First-principles data

formula	symmetry	method	remark	result
Mg<sub>3</sub>Pd<sub>3</sub>Zn<sub>2</sub>	Immm, #71	HISS	doubtful: it relaxed to a cell whose proportions differ from the given one's by over 8%	volume of the unit cell 249.6 Å³; number of formula units Z 2
SrSnN<sub>2</sub>	I-42d, #122	DFT-r2SCAN	-	volume of the unit cell (16 atoms) 272.9 Å³
ZnGa<sub>2</sub>GeN<sub>4</sub>	I-42m, #121	SCAN+rVV10	-	volume of the unit cell 180.7 Å³; number of formula units Z 2; volume per atom 11.29 Å³
CrCu<sub>8</sub>	I4/mmm, #139	DFT-r2SCAN	-	volume of the unit cell (18 atoms) 214.0 Å³
Ca<sub>5</sub>Zn<sub>3</sub>	I4/mcm, #140	DFT-r2SCAN	-	volume of the unit cell (32 atoms) 937.9 Å³
Sb<sub>2</sub>SeTe<sub>2</sub>	R3m, #160	r2SCAN+rVV10	-	volume of the unit cell (hexagonal axes, Z = 6) 927.8 Å³; volume per atom 30.93 Å³
CaCo2BP	I4mm	optB86b-vdW	-	volume of the unit cell 131.8 Å³; number of atoms in the cell 10; volume per atom 13.18 Å³
Re<sub>2</sub>B<sub>3</sub>	P6<sub>3</sub>/mmc, #194	DFT-PBE	-	volume of the unit cell 97.70 Å³; number of formula units Z 2; volume per atom 9.770 Å³
Pb<sub>3</sub>ZnSTe<sub>3</sub>	R3m, #160	DFT-HSE06	-	volume of the unit cell (hexagonal axes) 885.5 Å³; number of atoms in the cell 24
Sc<sub>4</sub>Co<sub>3</sub>In	P4/mmm, #123	DFT-r2SCAN	-	volume of the unit cell (Z = 1) 138.8 Å³; volume per atom 17.35 Å³
Mo<sub>2</sub>P (dimolybdenum phosphide)	Pnma, #62	DFT-r2SCAN	-	volume of the unit cell (Z = 4) 178.0 Å³
Ga	Cmce	SevenNet-0 (machine-learned potential)	doubtful: it relaxed to a cell whose proportions differ from the given one's by over 8%	volume of the unit cell (8 atoms) 162.0 Å³
2H-germanium	-	GFN1-xTB (tight binding)	-	volume of the unit cell 97.40 Å³; number of atoms in the cell 4; volume per atom 24.35 Å³
KTiVF<sub>6</sub>	C2/c, #15	r2SCAN+U	-	volume of the unit cell (36 atoms) 580.0 Å³
BaZrTe<sub>3</sub>	P6<sub>3</sub>/mmc, #194	PET-OMat-S (machine-learned potential)	-	volume of the unit cell 351.0 Å³; number of atoms in the cell 10; volume per atom 35.10 Å³
Nb4C3N2	C2/m	DFT-PBEsol	-	volume of the unit cell 208.8 Å³; number of atoms in the cell 18